First-principles data

Within DFT-r2SCAN, CaIn$_2$ in P6$_3$/mmc, hexagonal (remark: metallic, and in good metals electrons carry most of the heat) is found to have an electronic thermal conductivity by Wiedemann Franz at 300 K of 24 W/(m K), a bulk over shear modulus of 1.33, a longitudinal sound speed of 4.06 km/s, a transverse sound speed of 2.49 km/s, a mean sound speed of 2.74 km/s, a Debye temperature of 272 K and a minimum lattice thermal conductivity of 0.56 W/(m K). LaNa$_3$Sc$_2$Se$_6$ in C2/m, monoclinic was studied in r2SCAN+rVV10, where its electrons per atom (filled shells, La 5d) equals 1.8, its electrons per atom (filled shells, La 4f) equals 0.2, its band centre from the valence band top (filled shells, La 4f) equals -1.07 eV, its electrons per atom (filled shells, Sc 3d) equals 1.6, its electrons per atom (filled shells, Se 4p) equals 4.9 and its band centre from the valence band top (filled shells, Se 4p) equals -1.72 eV.